DFT results

r2SCAN+rVV10 predicts that monoclinic Bi2 O1 Y2 (space group C2/m) has a colour parameter L* of 70, a CIELAB a* of -1, a colour coordinate b* of 0.00 and a C* (CIELAB color) of 1. r2SCAN+rVV10 predicts that rhombohedral Cl8 La6 Se1 (space group R-3) has a colour parameter L* of 69, a CIELAB a* of -4, a colour coordinate b* of 5 and a C* (CIELAB color) of 6. r2SCAN meta-GGA predicts that orthorhombic Au2 P2 Sn1 (space group Cmcm) has a colour parameter L* of 76, a CIELAB a* of -4, a colour coordinate b* of 3 and a C* (CIELAB color) of 5. r2SCAN meta-GGA predicts that Ti2GaAl6 (space group C2/m) has a colour parameter L* of 82, a CIELAB a* of 0.00, a colour coordinate b* of 1 and a C* (CIELAB color) of 1. r2SCAN meta-GGA gives tetragonal In2 N1 Ni4 (space group I4/mmm) a colour parameter L* of 72, a CIELAB a* of 5, a colour coordinate b* of -2 and a C* (CIELAB color) of 6. r2SCAN meta-GGA predicts that rhombohedral Co17 Gd2 (space group R-3m) has a colour parameter L* of 80, a CIELAB a* of 1, a colour coordinate b* of -3 and a C* (CIELAB color) of 4. r2SCAN+rVV10 predicts that La6BiSe3S2 (space group C2/m) has a colour parameter L* of 54, a CIELAB a* of -10, a colour coordinate b* of -2 and a C* (CIELAB color) of 10. r2SCAN meta-GGA predicts that rhombohedral Cu3 Ir1 Sc4 (space group R-3m) has a colour parameter L* of 70, a CIELAB a* of 4, a colour coordinate b* of 7 and a C* (CIELAB color) of 8. r2SCAN meta-GGA gives La2IrSn (space group P21/m) a colour parameter L* of 70, a CIELAB a* of 3, a colour coordinate b* of -3 and a C* (CIELAB color) of 5. r2SCAN meta-GGA predicts that orthorhombic Ru3 Sn5 Y2 (space group Ibam) has a colour parameter L* of 74, a CIELAB a* of 1, a colour coordinate b* of 0.00 and a C* (CIELAB color) of 1. r2SCAN meta-GGA gives orthorhombic Pd1 Rh5 Ta6 (space group Immm) a colour parameter L* of 82, a CIELAB a* of -3, a colour coordinate b* of 3 and a C* (CIELAB color) of 4. r2SCAN meta-GGA predicts that rhombohedral Ga3 Li3 Rh2 (space group R3m) has a colour parameter L* of 81, a CIELAB a* of 0.00, a colour coordinate b* of 9 and a C* (CIELAB color) of 9. r2SCAN meta-GGA predicts that Ba2CrH6 (space group Fm-3m) has a colour parameter L* of 32, a CIELAB a* of -11, a colour coordinate b* of -3 and a C* (CIELAB color) of 12. r2SCAN meta-GGA predicts that orthorhombic Ga3 Ge2 Sr3 (space group Cmcm) has a colour parameter L* of 74, a CIELAB a* of 2, a colour coordinate b* of -1 and a C* (CIELAB color) of 2. r2SCAN meta-GGA gives cubic Pd1 Te2 (space group Pa-3) a colour parameter L* of 79, a CIELAB a* of -1, a colour coordinate b* of 5 and a C* (CIELAB color) of 5. r2SCAN meta-GGA gives tetragonal Pd14 Sc1 Ta1 (space group P4/mmm) a colour parameter L* of 83, a CIELAB a* of 0.00, a colour coordinate b* of 2 and a C* (CIELAB color) of 2. r2SCAN meta-GGA predicts that orthorhombic Au1 Ga1 La1 Zn2 (space group Imm2) has a colour parameter L* of 80, a CIELAB a* of -1, a colour coordinate b* of 7 and a C* (CIELAB color) of 7. r2SCAN meta-GGA predicts that tetragonal Fe1 Pt2 V1 (space group P4/mmm) has a colour parameter L* of 83, a CIELAB a* of 1, a colour coordinate b* of 2 and a C* (CIELAB color) of 2. r2SCAN meta-GGA gives tetragonal Ge2 Ru1 Sc2 (space group P4/mbm) a colour parameter L* of 73, a CIELAB a* of 1, a colour coordinate b* of -3 and a C* (CIELAB color) of 3. r2SCAN meta-GGA gives tetragonal Mg3 Pt12 Y1 (space group P4/mmm) a colour parameter L* of 83, a CIELAB a* of -5, a colour coordinate b* of -3 and a C* (CIELAB color) of 6. r2SCAN meta-GGA gives cubic Al1 Zr3 (space group Pm-3n) a colour parameter L* of 82, a CIELAB a* of 4, a colour coordinate b* of -1 and a C* (CIELAB color) of 4. r2SCAN meta-GGA predicts that orthorhombic Ag10 Pd2 Sr1 (space group Fmmm) has a colour parameter L* of 85, a CIELAB a* of 2, a colour coordinate b* of 11 and a C* (CIELAB color) of 11. r2SCAN meta-GGA predicts that orthorhombic Ba1 Ca10 Mg2 (space group Fmmm) has a colour parameter L* of 88, a CIELAB a* of 2, a colour coordinate b* of 6 and a C* (CIELAB color) of 6. r2SCAN meta-GGA gives orthorhombic Au2 Pd5 Sc1 (space group Pbam) a colour parameter L* of 80, a CIELAB a* of 3, a colour coordinate b* of 2 and a C* (CIELAB color) of 3. r2SCAN meta-GGA gives tetragonal Au4 Cu4 Ga1 (space group I4/mmm) a colour parameter L* of 85, a CIELAB a* of 6, a colour coordinate b* of 10 and a C* (CIELAB color) of 12. r2SCAN meta-GGA gives SrY2Mg3 (space group P4/mmm) a colour parameter L* of 77, a CIELAB a* of 0.00, a colour coordinate b* of 1 and a C* (CIELAB color) of 1. r2SCAN meta-GGA predicts that tetragonal Fe2 Ni1 Si1 (space group I4/mmm) has a colour parameter L* of 81, a CIELAB a* of 0.00, a colour coordinate b* of 7 and a C* (CIELAB color) of 7. r2SCAN meta-GGA gives Mg5Zn6Al (space group Immm) a colour parameter L* of 93, a CIELAB a* of 1, a colour coordinate b* of -1 and a C* (CIELAB color) of 2. r2SCAN meta-GGA gives rhombohedral Rh8 Sn1 Y3 (space group R3m) a colour parameter L* of 85, a CIELAB a* of 1, a colour coordinate b* of 9 and a C* (CIELAB color) of 10. r2SCAN meta-GGA gives Ba2AuSn (space group P21/m) a colour parameter L* of 71, a CIELAB a* of -7, a colour coordinate b* of 8 and a C* (CIELAB color) of 11. r2SCAN meta-GGA gives monoclinic Hf3 Pt2 Zr2 (space group C2/m) a colour parameter L* of 79, a CIELAB a* of 1, a colour coordinate b* of 2 and a C* (CIELAB color) of 2. r2SCAN meta-GGA predicts that tetragonal Mg1 Nb3 Ru4 (space group I4/mmm) has a colour parameter L* of 82, a CIELAB a* of -1, a colour coordinate b* of 0.00 and a C* (CIELAB color) of 1.